First-principles data

[r²SCAN shifted to the HSE06 gap] BeBa2H6 (P-3m1, trigonal): direct absorption edge (α = 1 μm⁻¹) = 3.55 eV, theoretical onset–gap separation (E_onset − E_gap) = 0.53 eV, direct absorption edge (α = 10 μm⁻¹) = 3.93 eV, direct optical absorption coefficient α at λ = 589 nm = 0.00 per μm, maximum theoretical PV efficiency for a 0.5-micrometer-thick absorber (direct absorption only) = 0.9 %
[r²SCAN shifted to the HSE06 gap] PaCsTeO6 (Imma, orthorhombic): direct absorption edge (α = 1 μm⁻¹) = 4.56 eV, theoretical onset–gap separation (E_onset − E_gap) = 0.56 eV, direct absorption edge (α = 10 μm⁻¹) = 5.29 eV, direct optical absorption coefficient α at λ = 589 nm = 0.00 per μm, maximum theoretical PV efficiency for a 0.5-micrometer-thick absorber (direct absorption only) = 0.0 %
[r²SCAN shifted to the HSE06 gap] Pr2CaB10O19 (C2, monoclinic) (remark: 4f levels left out): direct absorption edge (α = 1 μm⁻¹) = 7.54 eV, theoretical onset–gap separation (E_onset − E_gap) = 0.01 eV, direct absorption edge (α = 10 μm⁻¹) = 7.61 eV, direct optical absorption coefficient α at λ = 589 nm = 0.00 per μm, maximum theoretical PV efficiency for a 0.5-micrometer-thick absorber (direct absorption only) = 0.0 %
[r²SCAN+U shifted to the HSE06 gap] Ni3OF5 (P21, monoclinic): direct absorption edge (α = 1 μm⁻¹) = 3.20 eV, theoretical onset–gap separation (E_onset − E_gap) = 0.42 eV, direct absorption edge (α = 10 μm⁻¹) = 3.61 eV, direct optical absorption coefficient α at λ = 589 nm = 0.00 per μm, maximum theoretical PV efficiency for a 0.5-micrometer-thick absorber (direct absorption only) = 2.8 %
[r²SCAN+rVV10 shifted to the HSE06 gap] R-13 (CClF3) (Cmc21, orthorhombic): direct absorption edge (α = 1 μm⁻¹) = 8.50 eV, theoretical onset–gap separation (E_onset − E_gap) = 0.10 eV, direct absorption edge (α = 10 μm⁻¹) = 8.78 eV, direct optical absorption coefficient α at λ = 589 nm = 0.00 per μm, maximum theoretical PV efficiency for a 0.5-micrometer-thick absorber (direct absorption only) = 0.0 %
[r²SCAN shifted to the HSE06 gap] SrBi2Mo4O16 (C2/c): direct absorption edge (α = 1 μm⁻¹) = 3.96 eV, theoretical onset–gap separation (E_onset − E_gap) = 0.01 eV, direct absorption edge (α = 10 μm⁻¹) = 4.00 eV, direct optical absorption coefficient α at λ = 589 nm = 0.00 per μm, maximum theoretical PV efficiency for a 0.5-micrometer-thick absorber (direct absorption only) = 0.0 %
[r²SCAN+rVV10 shifted to the HSE06 gap] SmKSiSe4 (P21, monoclinic) (remark: 4f levels left out): direct absorption edge (α = 1 μm⁻¹) = 3.27 eV, theoretical onset–gap separation (E_onset − E_gap) = 0.27 eV, direct absorption edge (α = 10 μm⁻¹) = 3.75 eV, direct optical absorption coefficient α at λ = 589 nm = 0.00 per μm, maximum theoretical PV efficiency for a 0.5-micrometer-thick absorber (direct absorption only) = 2.3 %
[r²SCAN+rVV10 shifted to the HSE06 gap] ordered SrSe0.25S0.75 (C2/m, monoclinic): direct absorption edge (α = 1 μm⁻¹) = 3.78 eV, theoretical onset–gap separation (E_onset − E_gap) = 0.51 eV, direct absorption edge (α = 10 μm⁻¹) = 3.98 eV, direct optical absorption coefficient α at λ = 589 nm = 0.00 per μm, maximum theoretical PV efficiency for a 0.5-micrometer-thick absorber (direct absorption only) = 0.4 %